DFT results

Calculations on Cu2NiSnO4 (space group C2/m) with r2SCAN yield an area-weighted mean surface energy from the Wulff construction of 1.03 J/m^2, a surface area fraction of the dominant form on the equilibrium crystal shape of 49 %, an ECS flatness of 1.14, an elongation of the Wulff polyhedron of 1.58 and an E_f of a 5 nm nanoparticle of -1.057 eV per atom. Calculations on Ti2Mn3Ge (space group R-3m) with r2SCAN yield an area-weighted mean surface energy from the Wulff construction of 1.76 J/m^2, an ECS flatness of 1, an elongation of the Wulff polyhedron of 1.08, a sphericity of the Wulff shape of 0.96 and an E_f of a 5 nm nanoparticle of -0.076 eV per atom.